First-principles data

CaYNi2As2 (space group P-3m1), V_As^0 defect, 24-atom supercell by LDA → density of electronic states g(E) within roughly 0.4 eV on either side of the Fermi level 0.597 states/eV per atom
sulvanite-type Cu3TaTe4(110) with a bixbyite Gd2O3(110) overlayer by r2SCAN+rVV10 with HSE06 band edges (remark: 4f levels left out) → hole barrier from the film into the substrate -1.93 eV, electron barrier from the substrate into the film 1.83 eV
ThWO4(TeO3) (space group P21/c) by r2SCAN → hole effective mass at 5 degrees from the direction perpendicular to the ab plane 0.83 m₀, hole eff. mass (5° from a) 1.9 m₀, hole effective mass along b 3.0 m₀
TiGeO4 (space group Cmmm) by HSE06 → V/N 9.8 A^3/atom
BaCaSc2F10 (space group I4/mmm), 300 K by r2SCAN → lattice thermal conductivity κL 2.1 W m-1 K-1, κL (isotopically pure) 2.1 W m-1 K-1, lattice thermal conductivity including grain-boundary scattering (100 nm grains) 1.8 W m-1 K-1, phonon thermal diffusivity 0.74 mm²/s, CV/V 2.85 MJ/(m³ K), heat-capacity-weighted anharmonic phonon linewidth as a percentage of frequency 3.5
BaZn2In2 (space group I4/mmm) by r2SCAN → imaginary part of the interband dielectric function at 3 eV 14, imaginary part of the interband dielectric function at 5 eV 4.6
C12H14N2O10U (space group P-1) by HSE06 → calculated min. direct gap 3.79 eV, calculated Eg (with SOC) 3.57 eV, calculated lowest direct energy gap with spin–orbit effects 3.59 eV
infinite-layer LaNiO2 by BLYP → shear modulus of a randomly oriented polycrystal 53.7 GPa, effective isotropic Young modulus Y 142 GPa, isotropic transverse contraction ratio 0.323, c11 251 GPa, c12 126 GPa, c13 58.6 GPa
face-centered cubic Al(111)/trigonal CaMg2Bi2(0001) stack by r2SCAN+rVV10 with HSE06 band edges (remark: this method failed a lab check: a barrier's change between two metals on one substrate) → n-type barrier height 0.542 eV
Ca2Au6Sn3 (space group P-62m) by r2SCAN → real permittivity ε′ at 633 nm -9.7, imaginary part of the relative permittivity at 633 nm 18
In5GaAs2Sb4 (space group C2), (100) surface, 13.4 Å film by LDA → E_vac − E_CBM 4.49 eV
BaCoS2O8 (space group R-3) by r2SCAN → magnetic moment per atom 0.25 μ_B/atom
NiSnF4 (space group P-1) by r2SCAN+U → me* at 15° from [110] 1.1 m₀, me* at 12° from [1−10] 2.8 m₀, electron effective mass along a direction 6° from the reciprocal axis c* 16 m₀
LaIr (space group Cmcm) by r2SCAN → partial DOS of La 5d states at EF per eV and La atom 0.15, partial DOS of La 4f states at EF per eV and La atom 0.019, partial DOS of Ir 5d states at EF per eV and Ir atom 0.13
TiV2MoN4 (space group P3m1) by HSEsol → density of electronic states g(E) within roughly 0.2 eV on either side of the Fermi level 0.345 states/eV per atom
RaSi4O9 (space group P-6c2) by r2SCAN → conduction-band density-of-states effective mass 0.50 m₀, electron effective density of states (Nc) at 300 K 8.8e+18 cm⁻³, E_CB2 − E_CB1 1.16 eV, valence-band hole effective mass 2.6 m₀, density-of-states mass md* for holes 7.0 m₀, Nv at 300 K 4.6e+20 cm⁻³
Ca2Zn5Al (space group Cmcm) by r2SCAN → average net Bader charge per Ca atom 1.36 e, average net Bader charge per Zn atom -0.54 e, average net Bader charge per Al atom -0.03 e
MnN (space group I4/mmm), +2% biaxial strain in the (001) plane by LDA → V/N 8.3 A^3/atom
MgMnV(BO3)2 (space group P2/m) by r2SCAN → V/N 9.8 A^3/atom
Mg2MnNbO6 (space group P1) by r2SCAN+U → magnetic moment per atom 0.00 μ_B/atom
Ni2SbAs (space group Pbcm) by r2SCAN → ΔEf -0.26 eV atom⁻¹
La2MnAlS6 (space group P21/c) by HSE06 → calculated band gap 1.14 eV
PdInNiSn2 (space group P3m1) by r2SCAN → ΔEf -0.20 eV atom⁻¹
C26H26BrN3O3 (space group P1) by r2SCAN+rVV10 → dNN(H–N) 1.01 Å, dNN(C–H) 1.08 Å, dNN(C–N) 1.16 Å, dNN(C–O) 1.22 Å, closest C–C contact distance 1.37 Å, dNN(C–Br) 1.90 Å